Computed values

crystal  space group  functional  result
Pb₂As  P-3m1  r²SCAN+rVV10  cell volume V 86.73 Å³; number of atoms in the cell 3; volume per atom 28.91 Å³
ordered ZrS₂Br₁.₅Cl₀.₅  P1  rVV10  unit cell volume (10 atoms) 259.4 Å³
K₂CdSn  Cmcm  r²SCAN  unit-cell volume (16 atoms) 605.3 Å³
ordered IrCo₂Al₀.₅Ga₂.₅  I4/mmm  r²SCAN  unit cell volume (24 atoms) 296.9 Å³
KBa4Zn2Al3Bi  Amm2  r²SCAN  unit-cell volume (Z = 2) 720.5 Å³; volume per atom 32.75 Å³
ErZn₂  Imma  MACE-MPA-0 (machine-learned potential)  unit cell volume (Z = 4) 236.6 Å³; volume per atom 19.72 Å³
SrAl₂S₄  Cccm  r²SCAN  volume of the conventional unit cell 663.3 Å³; number of atoms in the cell 28
ScNiPd₄Pt₈  P-1  r²SCAN  unit cell volume (14 atoms) 212.0 Å³
Cu₄TeS₃  P-3m1  r²SCAN+rVV10  volume of the conventional unit cell 295.8 Å³; number of formula units Z 2
Al₃As₂Sb  I-4m2  PBE+D4  volume of the conventional unit cell 297.9 Å³; number of atoms in the cell 12
Pt₄Au₅P  P-42m  r²SCAN  volume of the unit cell (20 atoms) 334.2 Å³
SrMg2In  Cmcm  r²SCAN  unit cell volume 459.2 Å³; number of formula units Z 4